Simulation summary

## Zr2PtAl3 [P3m1]
PBEsol results
unit cell volume: 106.6 Å³
number of formula units Z: 1
volume per atom: 17.76 Å³